## Sr6Co(CN2)2N3 [P21212]
DFT (r2SCAN) results
net magnetization: 0.00 μ_B/atom